Q: What does r²SCAN give for the (2-1-13) surface of Ca3GeN3 in R-3?
A: The surface energy per unit area is 1.12 J/m2.